Crystal; Symmetry; Theory; Net magnetic moment [μB per atom]
GaCuF5; Immm, No. 71; r2SCAN; 0.00
MgCo2P2O8; C2/c, No. 15; r²SCAN+U; 0.23
GaPd2Si; P2_1/m, No. 11; r2SCAN; 0.00
NiLa4; I4/m, No. 87; r2SCAN; 0.00